First-principles data

Q: What does HSE06 hybrid DFT give for Sr2PdO3 [Immm]?
A: The heat of formation is -2.1 eV per atom.

Q: What does DFT (PBEsol) give for monoclinic Co3PtNi2 [#10]?
A: The minimum first-shell coordination distance d_min of Co is 2.400 Å and the longest Co bond length in the first coordination shell is 2.583 Å.